rhombohedral SbInF₆ (R3̄) by PET-MAD-S 1.6+D3(BJ) (machine-learned potential) → unit-cell volume (hexagonal axes, Z = 3) 367.1 Å³, volume per atom 15.30 Å³
Rb2V2HCl5 (Amm2) by r2SCAN+U+rVV10 → unit-cell volume 478.6 Å³, number of atoms in the cell 20, volume per atom 23.93 Å³
orthorhombic Au₂SnCO (Amm2) by GGA-PBEsol → unit-cell volume 316.5 Å³, number of atoms in the cell 20
orthorhombic BaCuGe₃ (Fmm2) by MACE-MPA-0 (machine-learned potential) → unit-cell volume (Z = 4) 440.9 Å³
orthorhombic Ti₅Mo₃ (Pmm2) by OFR2 → unit-cell volume 128.8 Å³, number of formula units Z 1
triclinic YLaSiGeO₇ (P1) by MACE-MPA-0 (machine-learned potential) → unit-cell volume 160.9 Å³, number of formula units Z 1, volume per atom 14.63 Å³
tetragonal Pd₇BiSb₂ (I4/mmm) by r²SCAN → unit-cell volume (Z = 2) 369.8 Å³
MoGeO2 (R-3m) by HSE → unit-cell volume (hexagonal axes, 12 atoms) 139.1 Å³
triclinic Mg₃Mo₇O₂₄ (P1̄) by r2SCAN+U → unit-cell volume 1141 Å³, number of formula units Z 2
TlCaBr3 (Cmcm) by GGA-PBE → unit-cell volume (20 atoms) 684.2 Å³, volume per atom 34.21 Å³
Hf3Zr3CoGa2 (P-62m) by r²SCAN → unit-cell volume 174.7 Å³, number of formula units Z 1
hexagonal Pt₆Si₂Ge (P6̄) by SevenNet-0 (machine-learned potential) → unit-cell volume (9 atoms) 137.6 Å³, volume per atom 15.29 Å³
tetragonal CsSnI₂Br (P4/mmm) by MACE-MPA-0+D3(BJ) (machine-learned potential) → unit-cell volume (5 atoms) 223.2 Å³
hexagonal BaAgSb (P6̄m2) by PBEsol+D3(BJ) → unit-cell volume 260.4 Å³, number of formula units Z 3
tetragonal VNi₉Sb₂ (P4/mmm) by r²SCAN → unit-cell volume (12 atoms) 144.5 Å³
monoclinic Cu₂ZrSe₃ (P2₁/m) by r2SCAN+rVV10 → unit-cell volume (Z = 2) 260.0 Å³
ScTaN2 (I41/amd) by r²SCAN → unit-cell volume (16 atoms) 172.0 Å³
tetragonal Mg₂Au₃ (I4/mmm) by r²SCAN → unit-cell volume (10 atoms) 175.0 Å³, volume per atom 17.50 Å³
rhombohedral BiSbTe₃ (R3m) by PET-OMat-S+D3(BJ) (machine-learned potential) → unit-cell volume (hexagonal axes) 493.3 Å³, number of formula units Z 3
Al2Cu (P4/mmm) by EAM (force field) → unit-cell volume 51.78 Å³, number of formula units Z 1
monoclinic Er₃CuGa₃ (C2/m) by r²SCAN → unit-cell volume 585.2 Å³, number of atoms in the cell 28, volume per atom 20.90 Å³
cubic Li₄PdAu₃ (Im3̄m) by r²SCAN → unit-cell volume 229.3 Å³, number of formula units Z 2
rhombohedral Ac₄NiMn₃O₁₂ (R3̄c) by r2SCAN+U → unit-cell volume (hexagonal axes) 1484 Å³, number of atoms in the cell 120
rutile MoO2 (P42/mnm) by GGA-PBEsol → unit-cell volume (Z = 2) 67.50 Å³